{"formula": "CrCoSi2", "sg": "P2_1", "xc": "r²SCAN", "net magnetic moment μ [Bohr magnetons per atom]": 0.20}
{"formula": "Ca2LaNi9", "sg": "R-3m", "xc": "r²SCAN", "net magnetic moment μ [Bohr magnetons per atom]": 0.19}
{"formula": "MgHf2InB4", "sg": "Pmm2", "xc": "r²SCAN", "net magnetic moment μ [Bohr magnetons per atom]": 0.00}
{"formula": "Ti2Si", "sg": "Pnma", "xc": "r²SCAN", "net magnetic moment μ [Bohr magnetons per atom]": 0.00}
{"formula": "Fe6Zn2CN", "sg": "C2/m", "xc": "r²SCAN", "net magnetic moment μ [Bohr magnetons per atom]": 0.00}
{"formula": "Ti10GeBi6", "sg": "P-31m", "xc": "r²SCAN", "net magnetic moment μ [Bohr magnetons per atom]": 0.03}
{"formula": "TaVSi", "sg": "P-62m", "xc": "r²SCAN", "net magnetic moment μ [Bohr magnetons per atom]": 0.42}
{"formula": "Sr8V6O19", "sg": "C2", "xc": "r2SCAN+U", "net magnetic moment μ [Bohr magnetons per atom]": 0.00}
{"formula": "BaAgF6", "sg": "R-3m", "xc": "r²SCAN", "net magnetic moment μ [Bohr magnetons per atom]": 0.12}
{"formula": "Cs3LaPu2Te6", "sg": "C2/m", "xc": "r2SCAN+rVV10", "net magnetic moment μ [Bohr magnetons per atom]": 0.00}
{"formula": "C5H9Cl4FeN2", "sg": "P2_1", "xc": "r2SCAN+rVV10", "net magnetic moment μ [Bohr magnetons per atom]": 0.00}
{"formula": "Ruddlesden-Popper Sr3Mo2O7", "sg": "I4/mmm", "xc": "r²SCAN", "net magnetic moment μ [Bohr magnetons per atom]": 0.00}
{"formula": "Co7Ge", "sg": "Fm-3m", "xc": "WC", "net magnetic moment μ [Bohr magnetons per atom]": 1.23}
{"formula": "Cu5MnF12", "sg": "C2/m", "xc": "r2SCAN+U", "net magnetic moment μ [Bohr magnetons per atom]": 0.00}
{"formula": "ThMo2Ge2", "sg": "Imma", "xc": "r²SCAN", "net magnetic moment μ [Bohr magnetons per atom]": 0.00}
{"formula": "NbNi7Pt4", "sg": "P-1", "xc": "r²SCAN", "net magnetic moment μ [Bohr magnetons per atom]": 0.39}
{"formula": "Li2Mo2O7 (lithium dimolybdate)", "sg": "P-1", "xc": "r2SCAN+U+rVV10", "net magnetic moment μ [Bohr magnetons per atom]": 0.00}
{"formula": "La4FeSb2S10", "sg": "Pbcm", "xc": "HSE06+D3", "remark": "in its own antiferromagnetic order", "net magnetic moment μ [Bohr magnetons per atom]": 0.00}
{"formula": "GaAl2N3", "sg": "Cc", "xc": "r²SCAN", "net magnetic moment μ [Bohr magnetons per atom]": 0.00}
{"formula": "Si2ON2 (disilicon dinitride oxide)", "sg": "Cmc2_1", "xc": "r²SCAN", "net magnetic moment μ [Bohr magnetons per atom]": 0.00}
{"formula": "V6FeCo", "sg": "Pm-3", "xc": "r²SCAN", "net magnetic moment μ [Bohr magnetons per atom]": 0.00}
{"formula": "K2O (potassium monoxide)", "sg": "P4_2/mnm", "xc": "r²SCAN", "net magnetic moment μ [Bohr magnetons per atom]": 0.00}
{"formula": "FeRuO4", "sg": "P2_1/c", "xc": "r²SCAN", "net magnetic moment μ [Bohr magnetons per atom]": 0.00}
{"formula": "TiCoPtZn", "sg": "I-4m2", "xc": "PBEsol+SOC", "net magnetic moment μ [Bohr magnetons per atom]": 0.00}